When L12 Ir₃Nb is calculated with PET-OMAD-S (machine-learned potential), the unit cell volume is 58.57 Å³ and the number of atoms in the cell is 4. We ran PET-MAD-S 1.6 (machine-learned potential) on HfTi3Si4 in Pmc21 and found that its unit cell volume (16 atoms) is 246.4 Å³ and its volume per atom is 15.40 Å³. When monoclinic SnCdCu₂S₂Se₂ in C2, monoclinic is calculated with r²SCAN, the unit cell volume is 364.9 Å³ and the number of formula units Z is 2. When rhombohedral Cu₂La₃S₂ in R3̄m, rhombohedral is calculated with r²SCAN, the unit cell volume (hexagonal axes, Z = 3) is 500.6 Å³. We ran r²SCAN on monoclinic CuYLa₂O₅ in P2₁/m, monoclinic and found that its unit cell volume is 292.5 Å³ and its number of atoms in the cell is 18. We ran PET-OMat-S (machine-learned potential) on tetragonal AgInTe₂ in P4̄2₁m, tetragonal and found that its unit cell volume (Z = 2) is 239.1 Å³. We ran GFN1-xTB (tight binding) on W2Mo2S3Se5 in P3m1 and found that its unit cell volume is 220.7 Å³ and its number of atoms in the cell is 12. We ran GGA-PBEsol on hexagonal ErMg₂ in P6₃/mmc, hexagonal and found that its unit cell volume (Z = 4) is 313.5 Å³. We ran GGA-PBE on trigonal NbHfCN in P3m1, trigonal and found that its unit cell volume (Z = 1) is 47.57 Å³. We ran GGA-PBEsol on rhombohedral La₂AsBi in R3̄m, rhombohedral and found that its unit cell volume (hexagonal axes, 12 atoms) is 380.1 Å³. When hexagonal Fe₆CGe₂ in P6̄2m, hexagonal is calculated with MACE-MPA-0 (machine-learned potential), the unit cell volume is 98.70 Å³ and the number of formula units Z is 1. When trigonal Mg₁₀C₉N₁₈Br₂ in P3̄m1, trigonal is calculated with r²SCAN+rVV10, the unit cell volume (39 atoms) is 463.3 Å³.